First-principles data

According to PET-OMat-S (machine-learned potential), B2 Ce1 Cu3 in P6/mmm has a bulk modulus of 143 GPa.

At the hybrid DFT (HSE06) level, K2InAsCl6 in R3 shows a computed least direct gap of 1.63 eV, a computed band gap with spin-orbit coupling of 1.46 eV and a computed least direct gap with spin-orbit coupling of 1.46 eV.

According to r²SCAN+rVV10, SrYAgSe$_{3}$ in P2$_{1}$/m, monoclinic has a rms displacement along one axis at 0 K (Ag) of 0.047 Å, a rms displacement along one axis at 0 K (Sr) of 0.045 Å, a rms displacement along one axis at 0 K (Y) of 0.040 Å and a rms displacement along one axis at 0 K (Se) of 0.043 Å.

At the DFT (r2SCAN) level, HfCoNiPt in Pmmm, orthorhombic shows a volume of 13.8 Å³/atom.

At the DFT (r2SCAN) level, CdGa6GeAs8 in P-42m shows a net magnetic moment of 0.00 μB/atom.

According to DFT (r2SCAN), Pd$_{3}$Pt$_{2}$Ag (101) in P4/mmm, tetragonal (Pd (out of PdPt) termination above Pt (out of PdPt) and PdAg) has a work function of 4.97 eV.

According to DFT (r2SCAN), Ti6IrCu in P21/m has a density of 7.18 g/cm³, an energy above competing phases of 5 meV/atom, a cohesive energy of 5.24 eV/atom and a states at Fermi level of 0.73 per eV per atom.

At the r²SCAN+rVV10 level, BaSr$_{3}$S$_{4}$ in Cmmm, orthorhombic shows a mean electron effective mass of 0.45 m_e.

According to DFT (r2SCAN), SrRuSi3 in I4mm has a nearest neighbours (Ru–Si) of 2.38 Å and a nearest neighbours (Sr–Si) of 3.13 Å.

According to DFT (PBEsol), the (10-10) surface of LiIO3 in P63 (9.4 Å film) has a mean distance to the nearest neighbour of 1.849 Å, a distance between the film's outermost nuclei of 9.543 Å and a shortest distance between two atoms of 1.789 Å.

At the DFT (r2SCAN) level, LaGa$_{3}$Ge in Cmcm, orthorhombic shows a width of hyperbolic range of 0.00 eV and a mean interband ε2 from 800 to 2500 nm of 41.

At the RPBE level, rock-salt EuTe shows a net magnetic moment of 3.50 μB/atom.

According to r²SCAN+rVV10, lanthanum hafnate (110) deposited on nickel disilicide (110) (remark: this method missed its lab check) has an electronic permittivity of the film along the normal of 4.34.

At the r²SCAN shifted to the HSE06 gap level, Bi$_{6}$O$_{8}$S in R$\bar{3}$, rhombohedral shows a refractive index at 589 nm (across c) of 2.61 and a refractive index at 589 nm (along c) of 2.64.

According to r²SCAN+rVV10, rhodium (111) in contact with cobalt monosilicide (110) (FeSi structure) (remark: this method failed its lab check) has a work of separation of 4.26 J/m², a work of adhesion (at most twice the metal's surface energy) of 4.26 J/m² and a contact angle of 54 degrees.

According to r²SCAN+U, LuCuO$_{3}$ (010) in Pna2$_{1}$, orthorhombic has a surface ionization energy of 5.85 eV.

At the DFT (r2SCAN) level, Cd$_{2}$SnGeP$_{4}$ in I$\bar{4}$, tetragonal (+1.2% biaxial strain in the (100) plane) (remark: without LO-TO splitting) shows a highest zone-center phonon frequency of 359 cm-1.

According to DFT (r2SCAN), Sr$_{2}$CaO$_{3}$ (10$\bar{1}$2) in P$\bar{3}$m1, trigonal (Sr$_{2}$CaO$_{3}$ termination above Sr$_{2}$CaO$_{3}$) has an outer atoms move out from slab middle (O) of -0.08 Å, an outer atoms move out from slab middle (Sr) of 0.03 Å and an outer atoms move out from slab middle (Ca) of -0.15 Å.

According to PET-OMAD-S (machine-learned potential), MgPtCuGa in F-43m has a lowest optical phonon at the zone centre (negative if imaginary) of 88.52 cm⁻¹.

At the r²SCAN+rVV10 level, C14H8CuN4S2 in C2/c shows an energy above hull of 228 meV/atom, a cohesive energy of 5.32 eV/atom and a density of 1.81 g/cm³.

At the DFT (r2SCAN) level, TlAg$_{6}$F$_{12}$ in R$\bar{3}$, rhombohedral shows a formation energy of -1.42 eV/atom.

According to DFT (r2SCAN), LaGaN in R$\bar{3}$m, rhombohedral has a sunlight absorbed by an opaque piece of 63 %, a daylight through a 10 nm film of 37 %, a width of hyperbolic range of 0.00 eV and a mean interband ε2 from 800 to 2500 nm of 7.1.

At the SG4 level, YLuLa$_{2}$O$_{6}$ in P$\bar{3}$m1, trigonal (remark: doubtful) shows a hole mass (harmonic mean over directions) of 4.395 m_e.

According to DFT (r2SCAN), Tb$_{3}$CrSe$_{6}$ in Pnnm, orthorhombic (remark: 4f levels left out) has an energy above hull of 6 meV/atom, a density of 7.22 g/cm³ and a net moment without 4f moments of 3 μB per formula unit.

At the r²SCAN+rVV10 level, Cs2IrCl4F2 in C2/m shows an electron density of states mass of 12 m_e, an effective density of conduction states at 300 K of 1.1e+21 per cm³, a distance to the next conduction band of its spin of 1.82 eV, a hole mass of 10 m_e, a hole density of states mass of 6.4 m_e and an effective density of valence states at 300 K of 4e+20 per cm³.

At the r²SCAN+rVV10 level, the 2D heterostructure PtSTe/zirconium disulfide (remark: unreliable, as it has next to no gap) shows a binding energy of 14.88 meV/Å², a spacing of 3.538 Å and an interface dipole of -0.356 eV.

According to DFT (r2SCAN), Y25Sb5Se18Cl2 in C2 (close pair) (remark: doubtful: the reference from which the result counts may be unsound) has an interaction energy of the pair (negative for attraction) of -0.188 eV.

According to PBE0, the (La$_{Hf}$–Y$_{Zr}$) defect complex in HfZrO$_{4}$ in Pc, monoclinic (an ordered alloy) has a transition level above valence band (0/-2) of 1.45 eV.

According to DFT (r2SCAN), MgCoCrS$_{4}$ in Imma, orthorhombic has a shear modulus of 39.2 GPa, a Young's modulus of 103 GPa, a Poisson ratio of 0.32, a density of 3.53 g/cm³, a hydrostatic bulk modulus of 95.2 GPa and a universal anisotropy index of 0.71.

According to DFT (r2SCAN), YNiAl4Ge2 in R-3m has a rms displacement along one axis at 298 K (Y) of 0.080 Å, a rms displacement along one axis at 298 K (Ni) of 0.067 Å, a rms displacement along one axis at 298 K (Al) of 0.081 Å and a rms displacement along one axis at 298 K (Ge) of 0.075 Å.

At the PET-OMat-S+D3(BJ) (machine-learned potential) level, 4H-GaSe (+2% uniaxial strain along [1-100]) shows an energy relative to the unstrained cell of 2.486 meV/atom and a uniaxial stress, positive in tension of 1.613 GPa.

According to DFT (r2SCAN), CaZn$_{2}$Cl$_{6}$ in C2/m, monoclinic has a r2SCAN gap without the coupling of 4.69 eV.